Within r2SCAN, tetragonal Ca₃NbPd₁₂ (P4/mmm, no. 123) is found to have a calculated band-gap energy of 0.00 eV.

Within HLE17, a (100)-cut slab of Rb₂PBr₅ (about 12 Å thick (on the ordered crystal's own axes), with Cl for the outermost Br) is found to have a calculated band-gap energy of 2.66 eV.

orthorhombic W₃Mo₂Ni(010) surface (Amm2, no. 38) (6.4 Å film) was studied in HISS, where its calculated band-gap energy equals 0.00 eV.

triclinic Na₂GeOsO₆ (P1, no. 1) was studied in HSE06, where its calculated band-gap energy equals 1.78 eV.

Within PBEsol+D3(BJ), triclinic C₁₀H₂F₄O₂S (P-1, no. 2) (at 2 GPa) is found to have a calculated band-gap energy of 2.76 eV.

hexagonal SrCo₂In₉ (P6/mmm, no. 191) was studied in r2SCAN, where its calculated band-gap energy equals 0.00 eV.

orthorhombic Ba₂Ge (Pnma, no. 62) was studied in HSE06, where its calculated band-gap energy equals 0.31 eV.

Within HSE06, rhombohedral YNiZn₄ (R3m, no. 160) (on the lattice of YPdZn4) is found to have a calculated band-gap energy of 0.00 eV.

rhombohedral Zr₃Se₂S (R32, no. 155) was studied in GFN1-xTB (tight binding), where its calculated band-gap energy equals 0.00 eV.

tetragonal Fr₂CuBrCl₆ (I4/mmm, no. 139) was studied in HSE06, where its calculated band-gap energy equals 1.42 eV.

orthorhombic GeS₂ (germanium(IV) sulfide) (Ibam, no. 72) was studied in r²SCAN+rVV10, where its calculated band-gap energy equals 2.17 eV. When GeS2 (amorphous) is measured, the optical gap is 3.07 eV (298 K, Tauc gap).

Nb3C2 (C2/m) was studied in HISS+SOC, where its calculated band-gap energy equals 0.00 eV.

hexagonal Hf₅Ge₃ (P6₃/mcm, no. 193) (-1.5% biaxial strain in the (0001) plane) was studied in PBEsol, where its calculated band-gap energy equals 0.00 eV. When unstrained Hf5Ge3 (P63/mcm) is measured, the band gap is 0 eV (metallic, no gap).

Within HSE06+D3, tetragonal In₂GeS (I-42d, no. 122) is found to have a calculated band-gap energy of 0.81 eV.

Within optB88-vdW, orthorhombic Cu₂SnTe₃ (Imm2, no. 44) (+1.5% biaxial strain in the (010) plane, other dimensions held) is found to have a calculated band-gap energy of 0.00 eV.

Within r2SCAN, triclinic Cs₈Co₃MnW₂Re₂N₁₄ (P1, no. 1) is found to have a calculated band-gap energy of 0.64 eV.

cubic Cs₂ScInF₆ (Fm-3m, no. 225) was studied in HSE06, where its calculated band-gap energy equals 5.03 eV.

triclinic C₁₈H₁₆O₅S (P-1, no. 2) was studied in HSE06, where its calculated band-gap energy equals 3.28 eV.

Within GW (G0W0@r²SCAN), rhombohedral TlDySe₂ (R-3m, no. 166) (remark: 4f levels left out) is found to have a calculated band-gap energy of 2.31 eV.

Within QSGW, tetragonal Li₂CdGeO₄ (I-42m, no. 121) is found to have a calculated band-gap energy of 6.26 eV.

Within HSE06, tetragonal UGeS (P4/nmm, no. 129) is found to have a calculated band-gap energy of 0.00 eV.

tetragonal LuBi₂O₄Cl (P4/mmm, no. 123) (on the lattice of SmBi2O4Cl) was studied in r2SCAN, where its calculated band-gap energy equals 1.80 eV.

Within HSE06, monoclinic YZrN₂ (C2/m, no. 12) is found to have a calculated band-gap energy of 0.00 eV.

rhombohedral Sc₂SrSnO₆ (R3, no. 146) (on the lattice of Sc2CaSnO6) was studied in DD-r²SCANH, where its calculated band-gap energy equals 6.17 eV.

Within r2SCAN, tetragonal NiZnSi (P4/nmm, no. 129) is found to have a calculated band-gap energy of 0.00 eV.

CdInGaSe2Te2 (C2) (at 1 GPa) was studied in HSE06, where its calculated band-gap energy equals 1.82 eV.

tetragonal Pd₆BiSb (P4/mmm, no. 123) was studied in HSE06, where its calculated band-gap energy equals 0.00 eV.

Within HSE06, rhombohedral Sn₃AsO₄F₃ (R3, no. 146) is found to have a calculated band-gap energy of 4.69 eV.

Within r2SCAN, TaV5C3 (C2/m) is found to have a calculated band-gap energy of 0.00 eV.

triclinic PbCd₃Se₂S₂ (P1, no. 1) (Cm order with 64% unlike pairs) was studied in DD-r²SCANH, where its calculated band-gap energy equals 2.44 eV.

MgHgS2 (Pmc21) was studied in r2SCAN, where its calculated band-gap energy equals 1.63 eV.

Within r2SCAN, tetragonal SrAgTe₂S₄ (I-42m, no. 121) is found to have a calculated band-gap energy of 0.00 eV.